Compound	Space group	System	Method	Result
ordered PtSe0.5S1.5	C2/m, no. 12	at 300 K	r²SCAN+rVV10	median group velocity vg of the heat carriers in the direction of maximum thermal conductivity 2.4 km/s; median lifetime of phonons carrying heat along the best-conducting direction 62 ps
SnB4S7	Pmn21	at 600 K	r²SCAN	median group velocity vg of the heat carriers in the direction of maximum thermal conductivity 2.2 km/s; median lifetime of phonons carrying heat along the best-conducting direction 4.3 ps
Ga2AlAsTe3	Cm, no. 8	at 600 K	r²SCAN+rVV10	median group velocity vg of the heat carriers in the most thermally resistive direction 1.1 km/s; median τph (heat carriers, lowest-κ direction) 15 ps
VMoO5	P4/n, no. 85	at 300 K	r²SCAN+U+rVV10	median group velocity vg of the heat carriers in the direction of maximum thermal conductivity 2.3 km/s; median lifetime of phonons carrying heat along the best-conducting direction 10 ps